With DFT (LDA), we obtain for Ta6SeS (Pm-3, #200) (remark: doubtful: the cell and its end members may not have kept one structure) a Ta3Se–Ta3S mixing energy (Pm-3n endmembers as reference) of 6.740 meV per atom.
With r2SCAN+rVV10, we obtain for the orthorhombic AuSn4(001)/trigonal Sb2Te(0001) interface a work of separation (WoS) of 0.51 J m-2, a minimum interfacial distance of 2.97 Å and a work function of AuSn4 minus that of Sb2Te of -0.03 eV.
Calculations on C15 YIr2 with DFT-r2SCAN yield a ⟨q_Bader⟩(Y) of 1.73 e and a ⟨q_Bader⟩(Ir) of -0.87 e.
With r2SCAN+rVV10, we obtain for RbNaPa2S5 (I4/mcm, #140) a ⟨q_Bader⟩(Rb) of 0.83 e, a ⟨q_Bader⟩(Na) of 0.84 e, a ⟨q_Bader⟩(Pa) of 2.17 e and a ⟨q_Bader⟩(S) of -1.20 e.
With AK13, we obtain for AgZnInSe3 (Cm, #8) a theoretical lowest direct bandgap of 1.079 eV.
With DFT-r2SCAN, we obtain for Fe6CoGe (R-3m) a 400–700 nm absorption cross section per volume of a sphere in water in the small-particle limit of 16 μm²/μm³ and a 700–1350 nm absorption cross section per volume of a sphere in water in the small-particle limit of 5.0 μm²/μm³.
With DFT-r2SCAN, we obtain for La2Zn12Al5 (R-3m) a magnetic moment per atom of 0.00 μB per atom.
With DFT-r2SCAN, we obtain for Li2CuW2O8 (P-1) (at 600 K) a cubic anharmonic force as a percentage of the harmonic force at classical thermal displacements of 22, a four-phonon percentage of the total scattering rate of heat-carrying phonons of 15 and a percent of lattice heat conduction due to interband phonon tunneling of 23.